wurtzite GaN, Ge on the Ga site paired with C on the Ga site by r2SCAN => minimum computed energy of the pair at 4.5 Å relative to the pair at its shortest separation (total charge +2) 0.13 eV